Simulation summary

r2SCAN meta-GGA gives TaO2(OCN) [P21] a magnetic moment per formula unit of 0.00 μB.
r2SCAN meta-GGA predicts that VAl2Fe [Cccm] (remark: another spin order may be lower) has a magnetic moment per formula unit of 2.57 μB.
optB86b-vdW predicts that KSbSe₂ [C2/c, #15] has a magnetic moment per formula unit of 0.00 μB.
r2SCAN meta-GGA gives NiRuCl₆ [C2, #5] a magnetic moment per formula unit of 0.00 μB.
r2SCAN+rVV10 gives tetragonal thallium indium selenide [I4/mcm, #140] a magnetic moment per formula unit of 0.00 μB.
r2SCAN+U gives MgCo₂(AsO₄)₂ [C2/m, #12] a magnetic moment per formula unit of 0.00 μB.
TASK predicts that Eu₂PdPtGe₆ [Amm2, #38] (remark: another spin order may be lower) has a magnetic moment per formula unit of 13.58 μB.
optB86b-vdW predicts that Zr₂HCl₂ [C2/m, #12] has a magnetic moment per formula unit of 0.00 μB.
DFT (PBEsol) predicts that WTaCo₆ [P-6m2, #187] has a magnetic moment per formula unit of 0.00 μB.
HSE06 hybrid DFT predicts that LuCrO3 [Pnma] has a magnetic moment per formula unit of 0.00 μB.
DFT (PBEsol) predicts that TaReS₄ [P-6m2, #187] has a magnetic moment per formula unit of 0.00 μB.
r2SCAN meta-GGA gives LaCo₁₁Al₂ [I-42m, #121] a magnetic moment per formula unit of 17.07 μB.
r2SCAN+rVV10 predicts that Cd₂(SH)SBr [P2₁/m, #11] has a magnetic moment per formula unit of 0.00 μB.
DFT (PBEsol) predicts that RuCoCu₂ [P3m1, #156] (remark: another spin order may be lower) has a magnetic moment per formula unit of 1.16 μB.
r2SCAN meta-GGA gives Li₄Al₃Ge₃Nb₅O₂₅ [P1, #1] a magnetic moment per formula unit of 0.00 μB.
DFT (PBE) gives Co₂AgTi [P-6m2, #187] (remark: doubtful; another spin order may be lower) a magnetic moment per formula unit of 1.06 μB.
r2SCAN meta-GGA predicts that PbSn₂GeS₄ [R3m, #160] has a magnetic moment per formula unit of 0.00 μB.
r2SCAN+D4 gives PtBiSb [P3m1] a magnetic moment per formula unit of 0.00 μB.
r2SCAN meta-GGA gives Ag₂AuSn₅P₆ [I-42m, #121] a magnetic moment per formula unit of 0.00 μB.
r2SCAN+rVV10 gives L-antimony(III) oxide fluoride a magnetic moment per formula unit of 0.00 μB.
r2SCAN meta-GGA predicts that HfGaAl [I4₁/amd, #141] has a magnetic moment per formula unit of 0.00 μB.
r2SCAN+rVV10 predicts that Y₂CoRu₂ [Immm, #71] (remark: another spin order may be lower) has a magnetic moment per formula unit of 1.60 μB.
PBE0 predicts that LuGeF₇ [P2₁/c, #14] has a magnetic moment per formula unit of 0.00 μB.
DFT (PBE) gives LaZrOs₄ [P6₃mc, #186] a magnetic moment per formula unit of 0.00 μB.